Pt3Mg2In intermetallic in P4/mmm; PET-OMat-S (machine-learned potential); volume per atom: 16.8 Å^3/atom
2D layered perovskite Cs3Sb2I9; r2SCAN meta-GGA; cohesive energy (E_c): 2.35 eV per atom
Li2TcBr6 in R-3; HSE06 hybrid DFT; computed direct band gap: 2.77 eV
Ba2Zn4In3Sn intermetallic in P-4m2; r2SCAN meta-GGA; resistivity–mean free path product along the worst axis: 33.9 ×10⁻¹⁶ Ω m²
Fr5RbF6 in C2/m; r2SCAN+SOC; valence-band spin-splitting energy: 0.00 meV; α (VB spin splitting): 0.00 eV Å; spin splitting Δ_CB: 0.00 meV; conduction-band spin-splitting coefficient α: 0.00 eV Å
strontium silver bromide Sr3Ag2Br8 in C2/m; r2SCAN+rVV10; conduction-band effective mass: 0.48 m₀
MoErO4F in P21/c; r2SCAN meta-GGA; specific isochoric heat capacity c_v at T = 298 K: 0.384 kJ/(kg K)
silver chromium telluride AgCr2Te4 in Fd-3m, (100) face, terminated by Ag over 2 Te and, on the other side, terminated by 2 Te over 2 Cr; r2SCAN+rVV10; mean specific surface energy: 0.71 J/m²; mean direction-averaged surface stress (tensile positive): 0.5 N/m
lithium tungsten bromide Li5WBr8 in Cmmm; r2SCAN+U; T_MF: 2.9 K; Weiss temperature: -3.1 K
Sr2AgAl intermetallic in P21/m; DFT-LDA; electronic density of states near the Fermi level (within about 0.2 eV): 0.760 states/eV per atom
Sn2H2Cl4 in P21/c; LAK; computed lowest direct band-gap energy E_dir: 3.932 eV
CrP3O9 in P-6c2; HSE06 hybrid DFT; computed band-gap energy: 5.50 eV